| crystal | space group | case | method | calculated minimum direct band gap [eV] |
|---|---|---|---|---|
| hexagonal lanthanum oxysulfide | P-3m1 | at 2 GPa | HSE06@PBE | 4.895 |
| CdI2 | - | sheet, two layers, parallel, I over Cd | PBE | 2.421 |